* Sc₃Cu in #71: r²SCAN reflectivity at 450 nm 44 %, reflectivity at 550 nm 49 %, reflectivity at 633 nm 47 %, reflectivity at 650 nm 48 %